First-principles data

| compound | symmetry | functional | absorption of a small sphere in water (400 to 700 nm) [μm²/μm³] | absorption of a small sphere in water (700 to 1350 nm) [μm²/μm³] |
|---|---|---|---|---|
| Y-Ru-Ag compound Y₃RuAg | C2/m, no. 12 | DFT (r2SCAN) | 16 | 5.8 |
| Pd-Al-Bi compound Pd₆AlBi | P4/mmm, no. 123 | DFT (r2SCAN) | 11 | 3.0 |